tetragonal Y2MnO4(AsO4) (I-4m2); r2SCAN+U; stiffness matrix element C11 236 GPa; stiffness matrix element C12 49.0 GPa; stiffness matrix element C13 92.2 GPa; stiffness matrix element C33 329 GPa; stiffness matrix element C44 59.2 GPa; stiffness matrix element C66 17.9 GPa
Mn3F8·12H2O (P-1); r2SCAN+U+rVV10; stiffness matrix element C45 -1.4 GPa; stiffness matrix element C46 0.8 GPa; stiffness matrix element C56 0.7 GPa
YPd2Al2 (P4/nmm); DFT-r2SCAN; stiffness matrix element C11 134 GPa; stiffness matrix element C12 93.5 GPa; stiffness matrix element C13 113 GPa; stiffness matrix element C33 135 GPa; stiffness matrix element C44 39.1 GPa; stiffness matrix element C66 23.4 GPa
orthorhombic GeRuSe (Pmn21); DFT-r2SCAN; stiffness matrix element C11 235 GPa; stiffness matrix element C12 88.4 GPa; stiffness matrix element C13 38.2 GPa; stiffness matrix element C22 271 GPa; stiffness matrix element C23 93.0 GPa; stiffness matrix element C33 315 GPa
tetragonal Sr2ZnIrO6 (I4/m); DFT-r2SCAN; stiffness matrix element C11 235 GPa; stiffness matrix element C12 87.5 GPa; stiffness matrix element C13 125 GPa; stiffness matrix element C33 204 GPa; stiffness matrix element C44 27.5 GPa; stiffness matrix element C66 52.0 GPa
triclinic C10H8MnN6O4S2 (P-1); r2SCAN+rVV10; stiffness matrix element C11 26.5 GPa; stiffness matrix element C12 14.2 GPa; stiffness matrix element C13 14.9 GPa; stiffness matrix element C22 25.6 GPa; stiffness matrix element C23 14.0 GPa; stiffness matrix element C33 31.1 GPa
MgCo3Ga2 (P4/mmm); DFT-r2SCAN; stiffness matrix element C11 189 GPa; stiffness matrix element C12 78.4 GPa; stiffness matrix element C13 65.6 GPa; stiffness matrix element C33 188 GPa; stiffness matrix element C44 107 GPa; stiffness matrix element C66 113 GPa
orthorhombic ordered Zr0.5Ti0.5O2 (P21212); DFT-r2SCAN; stiffness matrix element C11 308 GPa; stiffness matrix element C12 176 GPa; stiffness matrix element C13 179 GPa; stiffness matrix element C22 336 GPa; stiffness matrix element C23 123 GPa; stiffness matrix element C33 285 GPa
monoclinic Sn4AsTe2Se (P2/m); r2SCAN+rVV10; stiffness matrix element C44 42.4 GPa; stiffness matrix element C55 39.5 GPa; stiffness matrix element C66 28.3 GPa; stiffness matrix element C15 -15.6 GPa; stiffness matrix element C25 17.5 GPa; stiffness matrix element C35 -0.5 GPa
monoclinic Ag2NiF8 (P21/c); r2SCAN+U; stiffness matrix element C11 79.9 GPa; stiffness matrix element C12 17.1 GPa; stiffness matrix element C13 34.0 GPa; stiffness matrix element C22 47.1 GPa; stiffness matrix element C23 19.9 GPa; stiffness matrix element C33 83.6 GPa
rhombohedral BiSb3Te3 (R-3m); r2SCAN+rVV10; stiffness matrix element C11 81.0 GPa; stiffness matrix element C12 21.8 GPa; stiffness matrix element C13 21.9 GPa; stiffness matrix element C33 34.9 GPa; stiffness matrix element C44 26.3 GPa; stiffness matrix element C14 -14.1 GPa
orthorhombic Mg3In2Sn3 (Immm); DFT-r2SCAN; stiffness matrix element C44 6.0 GPa; stiffness matrix element C55 7.3 GPa; stiffness matrix element C66 20.7 GPa